First-principles data

DFT-PBEsol predicts that α-germanium telluride [R3m, No. 160] (+3% uniaxial strain along [11-20]) has a strain energy of 5.540 meV atom⁻¹ and a uniaxial tensile stress (negative in compression) of 2.260 GPa.

DFT-PBEsol gives Be2CdZn2S5 [R3m] (at 8 GPa) (remark: without LO-TO splitting) a highest Γ-point phonon frequency of 673 cm^-1.